Calculated properties

| crystal | space group | method | remark | result |
|---|---|---|---|---|
| BeCN2 | I-4m2, tetragonal | r2SCAN | - | hole effective mass in the ab plane 1.3 m_0; hole effective mass along [001] 0.46 m_0 |
| I41/amd YSi2(001) on Fm-3m CaS(100) | - | r2SCAN+rVV10 | this method failed a lab check: work of separation | work per unit area to separate the interface into two free surfaces 0.591 J/m² |
| tetragonal double perovskite Sr2CdWO6 | - | r2SCAN | - | energy above the ground-state hull 17 meV/atom; cohesive energy 5.58 eV atom⁻¹; D_calc 6.91 g cm⁻³; formation enthalpy with spin-orbit coupling -2.611 eV atom⁻¹ |
| In7AlAs8 | F-43m, cubic | r2SCAN and r2SCAN+rVV10 | - | low-frequency dielectric constant 14.7 |